First-principles data

| Formula | Space group | Functional | Result |
|---|---|---|---|
| InVO4 | Cmcm | r²SCAN | volume of the unit cell (Z = 4) 325.4 Å³ |
| BaRhCu2 | R3m | GGA-PBEsol | volume of the unit cell (hexagonal axes, 12 atoms) 253.7 Å³; volume per atom 21.14 Å³ |
| triclinic Hg4Zn4SeSTe6 | P1 | GGA-PBEsol | volume of the unit cell (16 atoms) 468.6 Å³; volume per atom 29.28 Å³ |
| orthorhombic MnIr2Al4 | Immm | r²SCAN | volume of the unit cell 207.3 Å³; number of formula units Z 2 |
| monoclinic Pb5STe4 | C2/m | PET-OMat-S (machine-learned potential) | volume of the unit cell 673.1 Å³; number of formula units Z 2 |
| monoclinic Rb4CoO2F3 | P21 | r²SCAN | volume of the unit cell (20 atoms) 423.8 Å³ |
| triclinic LiLa2O2(AsO4) | P-1 | r²SCAN | volume of the unit cell (Z = 2) 279.4 Å³; volume per atom 13.97 Å³ |
| tetragonal ZrMnAu4 | P4/mmm | r²SCAN | volume of the unit cell (6 atoms) 107.3 Å³ |
| monoclinic Pd8As2Te | C2/m | r²SCAN | volume of the unit cell (Z = 2) 355.1 Å³ |
| monoclinic ZrTiO4 (zirconium titanate) | C2 | GGA-PBEsol | volume of the unit cell (12 atoms) 154.1 Å³; volume per atom 12.84 Å³ |
| UO2 | Immm | r²SCAN | volume of the unit cell 81.90 Å³; number of formula units Z 2 |
| orthorhombic PdCu5 | Cmmm | r²SCAN | volume of the unit cell (12 atoms) 144.8 Å³ |
| hexagonal CaPdO3 | P6322 | LDA | volume of the unit cell 129.5 Å³; number of atoms in the cell 10 |
| Li2LuCuCl6 | P-31c | r²SCAN | volume of the unit cell (Z = 2) 421.0 Å³ |
| AlBN2 | Pmn21 | PET-OMAD-S (machine-learned potential) | volume of the unit cell (8 atoms) 64.05 Å³ |
| orthorhombic NaScCl4 | Pbcn | r²SCAN+rVV10 | volume of the unit cell (Z = 4) 590.6 Å³ |